Simulation summary

tetragonal KZr2N3 (I4/mmm) by PBE => cell volume V 191.3 Å³, number of atoms in the cell 12
TaNi6In (P4/mmm) by r2SCAN => cell volume V 98.08 Å³, number of formula units Z 1, volume per atom 12.26 Å³